Within r2SCAN meta-GGA, CaSn(BO3)2 (space group R-3) is found to have a maximum directional lattice thermal conductivity at 300 K from the Boltzmann transport equation with r2SCAN of 12.86 W/mK.